Q: What does HISS give for SnTiS3Se (Cm) (remark: doubtful)?
A: The calculated smallest direct gap is 1.617 eV.

Q: What does DFT-r2SCAN give for CuFe2La6 (Immm)?
A: The mean field temperature is 1150 K, the Curie Weiss temperature is 475 K and the magnon bandwidth is 740 meV.

Q: What does DFT-r2SCAN give for InAu5Mg4 (P4/mmm)?
A: The states at Fermi level with spin-orbit coupling is 0.27 per eV per atom.

Task: estimate the DFT-r2SCAN result for K2Na2P4O12·2H2O (P-1).
Answer: electrons per atom (filled shells, K 3p) 6.0, band centre from the valence band top (filled shells, K 3p) -10.40 eV, electrons per atom (filled shells, H 1s) 0.4, band centre from the valence band top (filled shells, H 1s) -5.67 eV, electrons per atom (filled shells, P 3p) 1.2 and band centre from the valence band top (filled shells, P 3p) -5.15 eV

Task: estimate the r2SCAN shifted to the HSE06 gap result for Sr2MgUS5 (Cmc21).
Answer: refractive index at 589 nm (along a) 2.54, refractive index at 589 nm (along b) 2.32 and refractive index at 589 nm (along c) 2.25

Q: What does DFT-PBEsol give for In3P2As (C222)?
A: The shear modulus (Hill average) is 30.27 GPa, the Young's modulus (Hill average) is 78.27 GPa, the Poisson's ratio (Hill average) is 0.293, the Vickers hardness (empirical estimate) is 4.571 GPa and the longitudinal speed of sound in a polycrystal is 4.514 km/s.

Q: What does r2SCAN+rVV10 give for SnYCsCl6 (P312)?
A: The volume is 36.2 Å³/atom.

Task: estimate the r2SCAN+rVV10 result for I4/mmm In(001) on Fm-3m PtSn2(111), fit 2.
Answer: work of separation 1.07 J/m², shortest distance across 2.88 Å and contact potential -0.196 eV

Q: What does DFT-r2SCAN give for Zn2Mg7Ca3 (R-3m)?
A: The formation energy is -0.12 eV/atom.

Task: estimate the DFT-r2SCAN result for Zn2HgTe3 (C2221).
Answer: lowest optical phonon at the zone centre (negative if imaginary) 24.80 cm⁻¹, mean lattice thermal conductivity at 300 K 2.022 W/(m K) and mean lattice thermal conductivity at 300 K with a single isotope of each element 2.040 W/(m K)

Q: What does DFT-PBEsol give for Zr4C2AsSe (P-6m2)?
A: The formation energy is -1.20 eV/atom.

Q: What does DFT-PBEsol give for In5GaP4Sb2 (Pmm2)?
A: The volume is 27.2 Å³/atom.

Q: What does r2SCAN+rVV10 give for cubic Fe (110) grown on rhombohedral TlBiTe2 (0001)?
A: The shortest distance across is 2.48 Å and the interface dipole is 1.81 eV.

Task: estimate the r2SCAN+rVV10 result for C9H15N3O (P-1).
Answer: bulk modulus 13 GPa

Task: estimate the r2SCAN+rVV10 result for MgAgNaBr4 (Imma).
Answer: electron mass (along b) 0.27 m_e, electron mass (along c) 0.30 m_e and electron mass (along a) 0.33 m_e

Task: estimate the DFT-r2SCAN result for glassy Ti64Ni36 (remark: a learned potential made the glass).
Answer: harmonic heat capacity (500 K) 0.469 J/(g K) and harmonic heat capacity (600 K) 0.473 J/(g K)

Task: estimate the DFT-HSE06 result for ZnNa2SiO4 (Pna21).
Answer: calculated least direct gap 5.07 eV and calculated band gap with spin-orbit coupling 5.07 eV

Q: What does r2SCAN+rVV10 give for C14H14Mn2N2O16P2 (P-1)?
A: The energy above hull is 143 meV/atom, the cohesive energy is 5.14 eV/atom and the density is 2.17 g/cm³.

Q: What does DFT-r2SCAN give for Zr2RhPd (Amm2)?
A: The elastic constant (C11) is 218 GPa, the elastic constant (C12) is 142 GPa, the elastic constant (C13) is 153 GPa, the elastic constant (C22) is 165 GPa, the elastic constant (C23) is 122 GPa and the elastic constant (C33) is 225 GPa.

Q: What does DFT-r2SCAN give for a Mo2Ta2C3(31-1) slab (C2/m) (terminated by Mo over Ta2C3)?
A: The work function is 3.89 eV.

Q: What does DFT-r2SCAN give for Pr2H4S (R-3m)?
A: The mean Bader charge (Pr) is 1.91 e, the mean Bader charge (H) is -0.63 e and the mean Bader charge (S) is -1.32 e.

Task: estimate the DFT-r2SCAN result for an Al3Ru4B2(210) slab (P4/mmm) (terminated by Al over Ru).
Answer: work function 4.02 eV

Q: What does DFT-r2SCAN give for Cs3B12H12At (R-3m)?
A: The electron density of states mass is 0.39 m_e, the effective density of conduction states at 300 K is 6.2e+18 per cm³, the distance to the next conduction band is 0.55 eV, the hole mass is 1.6 m_e, the hole density of states mass is 8.2 m_e and the effective density of valence states at 300 K is 5.9e+20 per cm³.

Task: estimate the DFT-r2SCAN result for Ag6Zn5Al (Cmmm) (remark: metallic, and in good metals electrons carry most of the heat).
Answer: bulk over shear modulus 3.94, longitudinal sound speed 4.05 km/s, transverse sound speed 1.76 km/s, mean sound speed 1.99 km/s, Debye temperature 237 K and minimum lattice thermal conductivity 0.68 W/(m K)